We ran PBE on K2FeF6 in Fm-3m, No. 225 and found that its density is 2.84 g/cm^3, its ΔE vs. competing phases is -35 meV/atom, its E_coh is 3.97 eV/atom and its N(EF) is 1.16 per eV per atom.
We ran r²SCAN on RbGa(SeO4)2 in P321, No. 150 and found that its density is 3.89 g/cm^3, its ΔE vs. competing phases is 60 meV/atom and its E_coh is 3.79 eV/atom.
When Hf2GeO6 in P-1 is calculated with PBE, the density is 8.54 g/cm^3, the ΔE vs. competing phases is 30 meV/atom and the E_coh is 6.74 eV/atom.
We ran r2SCAN+rVV10 on tetragonal antiperovskite Li2(OH)Cl and found that its density is 1.96 g/cm^3, its ΔE vs. competing phases is 6 meV/atom and its E_coh is 3.80 eV/atom.
When Zr3C2 in R-3c, No. 167 is calculated with r²SCAN, the density is 6.38 g/cm^3, the ΔE vs. competing phases is 166 meV/atom, the E_coh is 7.18 eV/atom and the N(EF) is 0.50 per eV per atom.
We ran PBE on LaScAl2O6 in C2/c and found that its density is 4.35 g/cm^3, its ΔE vs. competing phases is -16 meV/atom and its E_coh is 6.68 eV/atom.
We ran PBE on MnCoGa2 in I4/mmm, No. 139 and found that its density is 8.17 g/cm^3, its ΔE vs. competing phases is 71 meV/atom, its E_coh is 3.67 eV/atom and its N(EF) is 0.79 per eV per atom.
When Tl2PtS2 in Cmc2_1, No. 36 is calculated with r2SCAN+rVV10, the density is 9.10 g/cm^3, the ΔE vs. competing phases is 46 meV/atom and the E_coh is 3.82 eV/atom.